DFT results

At the r2SCAN level, iridium(IV) oxide (P42/mnm, no. 136) shows a volume of the unit cell of 63.67 Å³ and a number of atoms in the cell of 6.

At the SG4 level, PtAl (P2/m, no. 10) shows a unit cell volume (2 atoms) of 28.59 Å³ and a volume per atom of 14.30 Å³.

According to PBE+D3(BJ), Sb2SeTe2 (Pm, no. 6) has a cell volume (10 atoms) of 297.1 Å³.

According to MACE-MPA-0 (machine-learned potential), Sr2BiTaO6 (P4/mmm, no. 123) has a volume of the unit cell (Z = 1) of 156.4 Å³ and a volume per atom of 15.64 Å³.

According to MS-B86bl, NiCu4 (I4/m, no. 87) has a unit cell volume (Z = 2) of 112.0 Å³.

At the MACE-MPA-0 (machine-learned potential) level, LaNi3Cu2 (Cmmm, no. 65) shows a unit-cell volume of 179.3 Å³ and a number of formula units Z of 2.

According to rigid-ion Morse (force field), ilmenite-type manganese metastannate has a cell volume (hexagonal axes) of 364.8 Å³ and a number of atoms in the cell of 30.

At the PBEsol level, Al3Ge (Fm-3m, no. 225) shows a cell volume of 274.2 Å³, a number of formula units Z of 4 and a volume per atom of 17.14 Å³.

According to r2SCAN, CsTlF4 (P4/mmm) has a volume of the conventional unit cell (Z = 1) of 129.7 Å³.

At the r2SCAN+rVV10 level, sodium ethanedioate (P-1, no. 2) shows a cell volume of 93.36 Å³ and a number of formula units Z of 1.

At the EAM (force field) level, Ti4CuAl5 (P4/mmm, no. 123) shows a conventional cell volume (Z = 1) of 168.6 Å³.

According to PET-OMat-S (machine-learned potential), Ge2Sb2Se5 (Cm, no. 8) has a cell volume of 490.1 Å³, a number of formula units Z of 2 and a volume per atom of 27.23 Å³.

According to SevenNet-0 (machine-learned potential), CoRuAl (F-43m) has a volume of the unit cell of 193.5 Å³ and a number of atoms in the cell of 12.

At the AM05 level, CsKS (P4/nmm, no. 129) shows a volume of the unit cell (6 atoms) of 215.2 Å³.

At the r2SCAN level, Ga2AlB2N5 (Imm2, no. 44) shows a cell volume V (20 atoms) of 176.4 Å³ and a volume per atom of 8.819 Å³.

According to rev-vdW-DF2, BaNiO3-type barium zirconium selenide has a unit cell volume (Z = 2) of 279.4 Å³.

According to SCAN, Na2TaNbO6 (R3, no. 146) has a unit-cell volume (hexagonal axes) of 357.8 Å³ and a number of atoms in the cell of 30.

According to SevenNet-0 (machine-learned potential), KNi2TeSe (Cmcm, no. 63) has a unit cell volume (20 atoms) of 460.9 Å³.

According to PBE, In2AgSn (P4/mmm, no. 123) has a cell volume V of 97.81 Å³ and a number of formula units Z of 1.

According to r2SCAN, In3AsSe6 (P-1, no. 2) has a cell volume of 566.8 Å³ and a number of formula units Z of 2.

At the r2SCAN level, Rh3Al (Pm-3m) shows a volume of the unit cell of 54.72 Å³, a number of atoms in the cell of 4 and a volume per atom of 13.68 Å³.

At the r2SCAN level, PtZn2Ga (P63/mmc, no. 194) shows a unit cell volume of 125.0 Å³ and a number of formula units Z of 2.

At the MS-B86bl level, bcc elemental tantalum shows a volume of the unit cell of 35.55 Å³ and a number of atoms in the cell of 2.

According to PBEsol, Ti2Se (C2/m, no. 12) has a conventional cell volume of 419.0 Å³ and a number of formula units Z of 8.

According to rVV10, PdSe2 (Fd-3m) has a volume of the conventional unit cell of 1147 Å³ and a number of atoms in the cell of 48.

At the HSE06 level, EuGa2H8 (I-4, no. 82) shows a cell volume of 290.0 Å³ and a number of atoms in the cell of 22.

According to PBEsol, Ti2CuAl3 (R-3m, no. 166) has a unit cell volume (hexagonal axes, 18 atoms) of 267.8 Å³ and a volume per atom of 14.88 Å³.

According to MACE-MPA-0 (machine-learned potential), CuPt4 (I4/m, no. 87) has a cell volume (Z = 2) of 149.5 Å³.

According to r2SCAN, Ni2BeSi2 (I4/mmm) has a cell volume (Z = 2) of 108.6 Å³.

According to PET-OMat-S+D3(BJ) (machine-learned potential), SnSi4GeN8 (Pm, no. 6) has a conventional cell volume of 163.9 Å³ and a number of formula units Z of 1.

According to optB86b-vdW, SiH2F2 (Fmm2) has a volume of the unit cell of 267.2 Å³, a number of atoms in the cell of 20 and a volume per atom of 13.36 Å³.

According to PBEsol, dithallium triselenide (C2/c, no. 15) has a conventional cell volume (Z = 4) of 538.9 Å³ and a volume per atom of 26.95 Å³.